Calculated properties

Na₆Be₈O₁₁ (space group No. 2) was studied in r2SCAN, where its vibrational entropy S_vib at T = 50 K equals 25 J/(mol K), its vibrational entropy S_vib at T = 100 K equals 100 J/(mol K), its vibrational entropy S_vib at T = 200 K equals 260 J/(mol K), its vibrational entropy S_vib at T = 298 K equals 403 J/(mol K), its vibrational entropy S_vib at T = 600 K equals 742 J/(mol K) and its vibrational entropy S_vib at T = 1000 K equals 1032 J/(mol K).
Within r2SCAN, Ba₂Ag₄Zn₃Ga (space group No. 115) is found to have an energy above the convex hull of 64 meV per atom, an atomization energy per atom of 2.50 eV atom⁻¹, a density of states at the Fermi level of 0.48 per eV per atom, a Sommerfeld constant without mass enhancement of 11.4 mJ/(mol K²) and a crystal density of 6.93 g/cm^3.
praseodymium oxybromide (PrOBr) (space group No. 129) was studied in r2SCAN+rVV10, where its vibrational entropy S_vib at T = 50 K equals 10.8 J/(mol K), its vibrational entropy S_vib at T = 100 K equals 33.0 J/(mol K), its vibrational entropy S_vib at T = 200 K equals 68.1 J/(mol K), its vibrational entropy S_vib at T = 298 K equals 93.3 J/(mol K), its vibrational entropy S_vib at T = 600 K equals 142.2 J/(mol K) and its vibrational entropy S_vib at T = 1000 K equals 179.7 J/(mol K).
FeCo₄Ni (space group No. 156) was studied in PBEsol+DMFT, where its electronic heat capacity coefficient equals 87.96 mJ/(mol K²).
Ni₂GeP (space group No. 57) was studied in r2SCAN, where its energy above the convex hull equals 30 meV per atom, its atomization energy per atom equals 4.51 eV atom⁻¹, its density of states at the Fermi level equals 0.48 per eV per atom, its Sommerfeld constant without mass enhancement equals 4.56 mJ/(mol K²) and its crystal density equals 7.08 g/cm^3.
Within PBEsol+DMFT, V₃RhGaTe₈ (space group No. 160) is found to have an electronic heat capacity coefficient of 101.65 mJ/(mol K²).
Within r2SCAN, Zr₅Al₂C₃ (space group No. 166) is found to have an energy above the convex hull of 30 meV per atom, an atomization energy per atom of 6.66 eV atom⁻¹, a density of states at the Fermi level of 0.26 per eV per atom, a Sommerfeld constant without mass enhancement of 6.2 mJ/(mol K²) and a crystal density of 5.48 g/cm^3.
Fe₃Ti₂Si (space group No. 164) was studied in PBEsol (remark: doubtful: differences from other cells or methods may come from unequal k-meshes, smearings or other settings), where its 298.15 K entropy equals 124.14 J/(mol K).
Within r2SCAN, ZrAgAl (space group No. 63) is found to have an energy above the convex hull of 61 meV per atom, an atomization energy per atom of 4.36 eV atom⁻¹, a density of states at the Fermi level of 0.44 per eV per atom, a Sommerfeld constant without mass enhancement of 3.09 mJ/(mol K²) and a crystal density of 6.79 g/cm^3.
Within PET-MAD, harmonic, on a structure that the potential relaxed and DFT didn't, Sr2GeO3 (space group P21/c) is found to have an upper-to-lower edge frequency ratio of the lowest phonon band gap (machine-learning potential, 1 if no gap) of 1.19, a ZPE (MLIP) of 48.7 meV per atom and a vibrational contribution to the entropy at T = 298 K (ML potential) of 159.0 J/(mol K).
Hf4MoC3N2 (space group R-3m) was studied in r2SCAN, where its energy above the convex hull equals 51 meV per atom, its atomization energy per atom equals 7.59 eV atom⁻¹, its density of states at the Fermi level equals 0.22 per eV per atom, its Sommerfeld constant without mass enhancement equals 5.2 mJ/(mol K²), its crystal density equals 12.41 g/cm^3 and its formation energy E_f calculated with spin–orbit coupling (SOC) equals -1.232 eV atom⁻¹.
Within PBEsol+DMFT, a (010)-oriented surface of ReFeP (space group No. 62) (film thickness 5.6 Å) is found to have an electronic heat capacity coefficient of 16.017 mJ/(mol K²).